| formula | symmetry | system | theory | remark | result |
|---|---|---|---|---|---|
| BaY2Zn3 | P4/mmm | - | r²SCAN | - | mean Bader charge (Ba) 1.01 e; mean Bader charge (Y) 1.48 e; mean Bader charge (Zn) -1.32 e |
| amorphous La54Ti46 oxide | - | - | r2SCAN+rVV10 | a learned potential made the glass | density 5.34 g/cm³ |
| CuBSSe | Cc, No. 9 | at 12 GPa | vdW-DF3-opt1 | - | calculated band gap 1.15 eV |
| Ti6CN5 | P-3m1, No. 164 | - | r²SCAN | - | lattice constant a 3.004 Å; lattice constant c 14.72 Å |
| V2ScYO8 | I-4m2, No. 119 | at a temperature of 300 K | r²SCAN | - | lattice thermal conductivity (a) 2.7 W/(m K); lattice thermal conductivity (b) 2.7 W/(m K); lattice thermal conductivity (c) 3.2 W/(m K) |
| ordered Mg0.25Hg0.25Zn0.5S | I-42m, No. 121 | - | r²SCAN | - | static dielectric constant 9.9 |
| LaRbCs2Cl6 | C2/m, No. 12 | - | r2SCAN+rVV10 | - | electron density of states mass 31 m_e; effective density of conduction states at 300 K 4.4e+21 per cm³; distance to the next conduction band 0.07 eV; hole mass 6.7 m_e; hole density of states mass 6.0 m_e; effective density of valence states at 300 K 3.6e+20 per cm³ |
| monolayer GeS on W(110) | - | - | r2SCAN+rVV10 | the sheet didn't stay whole | unrelaxed work of separation 3.223 J/m²; spacing 2.23 Å; work function of the contact 4.910 eV; change of vacuum level on adding the sheet -0.276 eV |